Computed values

- AgTa2F12 [P-1], anion: F: r2SCAN+D4 ΔE_rxn for hydrolytic decomposition yielding HF -0.90 eV per H₂O